compound; symmetry; functional; remark; result
AlSnAsO6; P312, no. 149; a calculation of effective masses (r2SCAN on HSE06's structure, without spin-orbit coupling); -; "hole mass in the heaviest direction 13.84 mₑ; holes' distance to the next band at their edge 0.36 eV; least vertical distance from the electrons' band to the next, near its edge, in r2SCAN 4.92 eV; holes' least distance to the next band, among the states near their edge 0.05 eV"
NaP; P212121; r2SCAN; -; "hole mass in the heaviest direction 1.69 mₑ; holes' distance to the next band at their edge 0.62 eV; electrons' least distance to the next band, among the states near their edge 0.36 eV; holes' least distance to the next band, among the states near their edge 0.38 eV; mean mass of the heavier carrier 0.87 mₑ"
Ba2FeTaO6; R-3m; r2SCAN; -; "hole mass in the heaviest direction 1.87 mₑ; holes' distance to the next band at their edge 0.00 eV; electrons' least distance to the next band, among the states near their edge 0.04 eV; holes' least distance to the next band, among the states near their edge 0.00 eV"
Ga3AsS3; Pc; r2SCAN; -; "hole mass in the heaviest direction 14.33 mₑ; holes' distance to the next band at their edge 0.21 eV; electrons' least distance to the next band, among the states near their edge 0.16 eV; holes' least distance to the next band, among the states near their edge 0.12 eV; mean mass of the heavier carrier 1.29 mₑ"
rock-salt MnSe; -; r2SCAN+rVV10; -; "hole mass in the heaviest direction 0.36 mₑ; holes' distance to the next band at their edge 0.00 eV; electrons' least distance to the next band, among the states near their edge 0.41 eV; holes' least distance to the next band, among the states near their edge 0.00 eV"
GeAsP; Cmc2_1, no. 36; r2SCAN+rVV10; -; "hole mass in the heaviest direction 1.95 mₑ; holes' distance to the next band at their edge 0.19 eV; electrons' least distance to the next band, among the states near their edge 0.05 eV; holes' least distance to the next band, among the states near their edge 0.00 eV; limited density-of-states mass of the electrons 2.36 mₑ"
TlAgSe; P4/nmm, no. 129; r2SCAN+rVV10; -; "hole mass in the heaviest direction 2.54 mₑ; holes' distance to the next band at their edge 1.09 eV; electrons' least distance to the next band, among the states near their edge 1.89 eV; holes' least distance to the next band, among the states near their edge 0.48 eV; mean mass of the heavier carrier 0.56 mₑ; contrast between the electrons' and the holes' directions 3.1"
AgFeSe2; P-4m2, no. 115; r2SCAN; or more; hole mass in the heaviest direction 50 mₑ
CsSnCl3; R-3c; r2SCAN+rVV10; -; "hole mass in the heaviest direction 0.13 mₑ; holes' distance to the next band at their edge 3.00 eV; electrons' least distance to the next band, among the states near their edge 0.06 eV; holes' least distance to the next band, among the states near their edge 3.00 eV; greatest mass of either carrier in any direction 0.48 mₑ"
Sr2ZnN2; I4/mmm, no. 139; r2SCAN+rVV10; or more; hole mass in the heaviest direction 50 mₑ
Al4SiTe4; I-4, no. 82; PBE; -; "hole mass in the heaviest direction 0.63 mₑ; density-of-states mass of the holes 2.06 mₑ; holes' distance to the next band at their edge 0.00 eV; holes' least distance to the next band, among the states near their edge 0.00 eV; complexity factor of the electrons 2.4"
Hg4As2BrCl; Pmma; r2SCAN+rVV10; -; "hole mass in the heaviest direction 3.60 mₑ; holes' distance to the next band at their edge 0.20 eV; electrons' least distance to the next band, among the states near their edge 1.03 eV; holes' least distance to the next band, among the states near their edge 0.00 eV; distance from the electrons' edge to the other spin's 0.00 eV; distance from the holes' edge to the other spin's 0.00 eV"
CaWN2; P6_3/mmc, no. 194; r2SCAN; -; "hole mass in the heaviest direction 0.86 mₑ; density-of-states mass of the holes 0.28 mₑ; holes' distance to the next band at their edge 1.07 eV; holes' least distance to the next band, among the states near their edge 0.69 eV; limited density-of-states mass of the electrons 1.15 mₑ"
Rb2O2; Immm, no. 71; r2SCAN; -; "hole mass in the heaviest direction 4.06 mₑ; holes' distance to the next band at their edge 0.53 eV; electrons' least distance to the next band, among the states near their edge 1.44 eV; holes' least distance to the next band, among the states near their edge 0.36 eV; distance from the electrons' edge to the other spin's 0.00 eV; distance from the holes' edge to the other spin's 0.00 eV"
chalcopyrite CdSiAs2; I-42d; r2SCAN+rVV10; -; "hole mass in the heaviest direction 0.45 mₑ; holes' distance to the next band at their edge 0.29 eV; electrons' least distance to the next band, among the states near their edge 0.16 eV; holes' least distance to the next band, among the states near their edge 0.21 eV; distance from the electrons' edge to the other spin's 0.00 eV; distance from the holes' edge to the other spin's 0.00 eV"
YScAu2Sn2; P-4m2, no. 115; r2SCAN+rVV10; -; "hole mass in the heaviest direction 0.47 mₑ; holes' distance to the next band at their edge 0.00 eV; electrons' least distance to the next band, among the states near their edge 0.00 eV; holes' least distance to the next band, among the states near their edge 0.00 eV; mean mass of the heavier carrier 0.45 mₑ; contrast between the electrons' and the holes' directions 1.5"
K2Ga2As2O7; Imm2, no. 44; r2SCAN; or more; hole mass in the heaviest direction 50 mₑ
NaScSn; P4/nmm, no. 129; r2SCAN; -; "hole mass in the heaviest direction 3.59 mₑ; density-of-states mass of the holes 5.95 mₑ; holes' distance to the next band at their edge 0.35 eV; holes' least distance to the next band, among the states near their edge 0.00 eV; contrast between the electrons' and the holes' directions 1.7; mean mass of the heavier carrier 1.80 mₑ"
RbLiO; Pnma; r2SCAN; -; "hole mass in the heaviest direction 23.11 mₑ; holes' distance to the next band at their edge 0.03 eV; electrons' least distance to the next band, among the states near their edge 1.47 eV; holes' least distance to the next band, among the states near their edge 0.00 eV"
InGaSeS; P6_3mc, no. 186; r2SCAN; -; "hole mass in the heaviest direction 1.88 mₑ; holes' distance to the next band at their edge 1.25 eV; electrons' least distance to the next band, among the states near their edge 0.76 eV; holes' least distance to the next band, among the states near their edge 1.03 eV; mean electron mass within the layers in r2SCAN 0.17 mₑ"
BaMg4Sb2Te2; R-3m, no. 166; r2SCAN; -; "hole mass in the heaviest direction 1.64 mₑ; density-of-states mass of the holes 1.58 mₑ; holes' distance to the next band at their edge 0.02 eV; holes' least distance to the next band, among the states near their edge 0.00 eV"
K2CuSb; Cmcm, no. 63; r2SCAN+rVV10; -; "hole mass in the heaviest direction 2.17 mₑ; holes' distance to the next band at their edge 0.61 eV; electrons' least distance to the next band, among the states near their edge 0.36 eV; holes' least distance to the next band, among the states near their edge 0.38 eV; greatest mass of either carrier in any direction 2.17 mₑ"
Tl2SrHfS4; C2/c, no. 15; r2SCAN+rVV10; -; "hole mass in the heaviest direction 0.62 mₑ; holes' distance to the next band at their edge 0.83 eV; electrons' least distance to the next band, among the states near their edge 0.00 eV; holes' least distance to the next band, among the states near their edge 0.73 eV"
GaTeI; Pnnm, no. 58; r2SCAN+rVV10; -; "hole mass in the heaviest direction 38.89 mₑ; holes' distance to the next band at their edge 0.01 eV; electrons' least distance to the next band, among the states near their edge 0.00 eV; holes' least distance to the next band, among the states near their edge 0.00 eV; distance from the electrons' edge to the other spin's 0.00 eV; distance from the holes' edge to the other spin's 0.00 eV"
In2Te3S2; Cmc21; r2SCAN+rVV10; -; "hole mass in the heaviest direction 4.04 mₑ; holes' distance to the next band at their edge 0.61 eV; electrons' least distance to the next band, among the states near their edge 0.00 eV; holes' least distance to the next band, among the states near their edge 0.14 eV; mean hole mass within the layers 0.37 mₑ"
sanbornite (BaSi2O5); -; r2SCAN; -; "hole mass in the heaviest direction 18.8 mₑ; holes' distance to the next band at their edge 0.00 eV; electrons' least distance to the next band, among the states near their edge 0.73 eV; holes' least distance to the next band, among the states near their edge 0.00 eV; distance from the electrons' edge to the other spin's 0.00 eV; distance from the holes' edge to the other spin's 0.00 eV"
NaLaCd2O4; C2/c, no. 15; r2SCAN; -; "hole mass in the heaviest direction 2.91 mₑ; holes' distance to the next band at their edge 0.15 eV; electrons' least distance to the next band, among the states near their edge 2.66 eV; holes' least distance to the next band, among the states near their edge 0.03 eV"
Li4FeSb2; Cm; r2SCAN; -; "hole mass in the heaviest direction 1.70 mₑ; holes' distance to the next band at their edge 0.23 eV; electrons' least distance to the next band, among the states near their edge 0.12 eV; holes' least distance to the next band, among the states near their edge 0.15 eV; distance from the electrons' edge to the other spin's 0.00 eV; distance from the holes' edge to the other spin's 0.00 eV"
ordered Ba0.5Sr0.5O; Pmmn, no. 59; r2SCAN; or more; hole mass in the heaviest direction 50 mₑ
LiCaSb; P-62m, no. 189; r2SCAN; -; "hole mass in the heaviest direction 0.76 mₑ; holes' distance to the next band at their edge 0.09 eV; electrons' least distance to the next band, among the states near their edge 0.88 eV; holes' least distance to the next band, among the states near their edge 0.01 eV; distance from the electrons' edge to the other spin's 0.00 eV; distance from the holes' edge to the other spin's 0.00 eV"
SrBe2N2; I4/mcm, no. 140; r2SCAN; -; "hole mass in the heaviest direction 13.17 mₑ; density-of-states mass of the holes 6.55 mₑ; holes' distance to the next band at their edge 0.48 eV; holes' least distance to the next band, among the states near their edge 0.10 eV; limited density-of-states mass of the electrons 0.48 mₑ"
Zn2GeO4; I-42d; r2SCAN; -; "hole mass in the heaviest direction 7.95 mₑ; holes' distance to the next band at their edge 0.13 eV; electrons' least distance to the next band, among the states near their edge 3.32 eV; holes' least distance to the next band, among the states near their edge 0.00 eV"